First-principles data

## tetragonal AgIn₂AsS₂ in I-4m2
DFT-PBEsol results
second-order elastic constant C44: 22.74 GPa
Poisson's ratio νH in the Hill approximation: 0.361
isotropic aggregate VP: 4.023 km/s
vt (polycrystal): 1.875 km/s
Debye temperature derived from elastic moduli: 214.2 K

## NbCuB in P-62m
MACE-MPA-0 (machine-learned potential) results
second-order elastic constant C44: 145.2 GPa
Poisson's ratio νH in the Hill approximation: 0.314
isotropic aggregate VP: 6.434 km/s
vt (polycrystal): 3.351 km/s
Debye temperature derived from elastic moduli: 495.7 K

## tetragonal Hf₂CuIn in P4/mmm
PET-OMat-S (machine-learned potential) results
second-order elastic constant C44: 54.29 GPa
Poisson's ratio νH in the Hill approximation: 0.341
isotropic aggregate VP: 3.718 km/s
vt (polycrystal): 1.827 km/s
Debye temperature derived from elastic moduli: 228.1 K

## rhombohedral In₂Ga₂AlN₅ in R3m
PET-OMat-S (machine-learned potential) results
second-order elastic constant C44: 69.10 GPa
Poisson's ratio νH in the Hill approximation: 0.266
Vickers hardness predicted by an empirical model: 12.19 GPa
isotropic aggregate VP: 6.573 km/s
vt (polycrystal): 3.713 km/s
Debye temperature derived from elastic moduli: 520.1 K

## tetragonal TiTaNbC₃ in P4mm
PET-OMat-S (machine-learned potential) results
second-order elastic constant C44: 148.2 GPa
Poisson's ratio νH in the Hill approximation: 0.241
isotropic aggregate VP: 7.600 km/s
vt (polycrystal): 4.437 km/s
Debye temperature derived from elastic moduli: 659.0 K

## BAl3P3Sb in P3m1
MACE-MPA-0 (machine-learned potential) results
second-order elastic constant C44: 24.96 GPa
Poisson's ratio νH in the Hill approximation: 0.366
Vickers hardness predicted by an empirical model: 3.515 GPa
isotropic aggregate VP: 5.935 km/s
vt (polycrystal): 2.726 km/s
Debye temperature derived from elastic moduli: 335.2 K

## rhombohedral Zr₃TiF₈ in R3m
PET-MAD-S 1.6+D3(BJ) (machine-learned potential) results
second-order elastic constant C44: 2.78 GPa
maximum zone-centre phonon frequency ω_max of the modelled cell: 502.2 cm^-1
alloy formation enthalpy from the R3m parent compounds TiF₂ and ZrF₂: 16.41 meV/atom
Poisson's ratio νH in the Hill approximation: 0.184